First-principles data

1. ZrS5 (Cmcm): rev-vdW-DF2 cell volume (24 atoms) 531.3 Å³
2. Cr2TiNb10VO8 (P4/mmm, tetragonal): r²SCAN cell volume (22 atoms) 288.2 Å³
3. CoPdPt (P3m1): r²SCAN cell volume 41.94 Å³, number of formula units Z 1
4. Zr6Co2Au (Immm, orthorhombic): r²SCAN cell volume 704.5 Å³, number of atoms in the cell 36
5. AsHBr2 (P2_1, monoclinic): rVV10 cell volume (Z = 2) 190.6 Å³
6. Ni11Ge3Se2 (I4/mmm, tetragonal): r2SCAN+rVV10 cell volume (32 atoms) 404.8 Å³, volume per atom 12.65 Å³
7. CsTe2O6 (R-3m, rhombohedral): r²SCAN cell volume (hexagonal axes, 54 atoms) 852.1 Å³
8. GaAlInBP4 (Pm): r²SCAN cell volume (Z = 1) 152.4 Å³
9. Y2ScInAlN5 (Imm2, orthorhombic): r²SCAN cell volume 249.8 Å³, number of formula units Z 2, volume per atom 12.49 Å³
10. Ag2RbPS4 (I-42m, tetragonal): PBEsol cell volume 358.8 Å³, number of formula units Z 2
11. La2ZnGa3Al4 (P-4m2, tetragonal): HSE06 cell volume 203.9 Å³, number of formula units Z 1
12. Rb2TaSBr5 (I4mm, tetragonal): r2SCAN+rVV10 cell volume (18 atoms) 560.9 Å³